DFT results

formula & space group & method & remark & result \\
\hline
Hf$_{3}$Nb$_{2}$Se$_{9}$Te & #156 & r2SCAN+rVV10 & - & cell volume 367.2 Å³; number of atoms in the cell 15 \\
InAlSeS$_{2}$ & #9 & r2SCAN & - & cell volume 496.4 Å³; number of formula units Z 4 \\
Ba4Cd2As3P & Cm & PET-OMat-S (machine-learned potential) & - & cell volume 662.2 Å³; number of formula units Z 2; volume per atom 33.11 Å³ \\
LiNbSe$_{3}$ & #5 & PBEsol & - & cell volume (Z = 2) 209.5 Å³; volume per atom 20.95 Å³ \\
Rb$_{2}$Ge$_{2}$H$_{5}$Br & #123 & PET-MAD-S 1.6 (machine-learned potential) & - & cell volume (10 atoms) 183.9 Å³; volume per atom 18.39 Å³ \\
Co$_{3}$Al$_{2}$ & #166 & HSE06 & doubtful & cell volume (hexagonal axes) 406.0 Å³; number of formula units Z 6 \\
ScAlZrSe$_{5}$ & #186 & r2SCAN+rVV10 & - & cell volume (16 atoms) 385.0 Å³; volume per atom 24.06 Å³ \\
AgSbTe$_{2}$ & #166 & r2SCAN & - & cell volume (hexagonal axes) 340.7 Å³; number of formula units Z 3 \\
PdCuNiSn & #216 & PET-OMat-S (machine-learned potential) & - & cell volume (16 atoms) 236.1 Å³ \\
1T-LiTiS$_{2}$ & - & HISS & - & cell volume 62.02 Å³; number of atoms in the cell 4; volume per atom 15.51 Å³ \\
Ag$_{9}$AlS$_{6}$ & #1 & r2SCAN & - & cell volume 314.4 Å³; number of formula units Z 1 \\
Ba12SrPd7 & R-3 & r2SCAN & - & cell volume (hexagonal axes, Z = 3) 2627 Å³ \\
Ca$_{2}$Cu$_{2}$PAs & #187 & OFR2 & - & cell volume 112.4 Å³; number of formula units Z 1 \\
Cu2Ti3O7 & P-1 & HSE06 & - & cell volume (12 atoms) 134.6 Å³ \\
HfPo & #225 & r2SCAN & - & cell volume (8 atoms) 216.6 Å³ \\
SnZn$_{3}$SSe$_{3}$ & #25 & vdW-DF3-opt2 & - & cell volume 199.7 Å³; number of formula units Z 1; volume per atom 24.97 Å³ \\
SnSe2 & Pmc21 & HSE06+D3 & - & cell volume (Z = 2) 172.7 Å³; volume per atom 28.79 Å³ \\
ordered In$_{0.6}$Ga$_{0.2}$Al$_{0.2}$N & #160 & MACE-MPA-0+D3(BJ) (machine-learned potential) & - & cell volume (hexagonal axes, 30 atoms) 410.6 Å³; volume per atom 13.69 Å³ \\
CaSiP2 & P41212 & r2SCAN & - & cell volume (64 atoms) 1353 Å³ \\
MnSnSe3 & R3 & MACE-MPA-0 (machine-learned potential) & - & cell volume (hexagonal axes, 30 atoms) 745.5 Å³ \\
KNd$_{2}$AgS$_{4}$ & #63 & r2SCAN+rVV10 & - & cell volume 812.5 Å³; number of formula units Z 4 \\
AgCdGaTe$_{3}$ & #9 & r2SCAN+rVV10 & - & cell volume 758.9 Å³; number of formula units Z 4; volume per atom 31.62 Å³ \\
Au$_{8}$Zn$_{2}$Mg & #12 & PBEsol & - & cell volume 361.2 Å³; number of atoms in the cell 22 \\
ScAgHfSe4 & Imma & r2SCAN & - & cell volume (Z = 4) 701.3 Å³ \\